First-principles data

Li₇N₂Ni in P3m1, #156 by r²SCAN → cell volume (10 atoms) 123.3 Å³